Simulation summary

According to SevenNet-l3i5 (machine-learned potential), Li8Al (space group No. 139) (at the lattice parameters of Ag8Al) (remark: without LO-TO splitting) has a highest Γ-point phonon frequency of 353 cm⁻¹.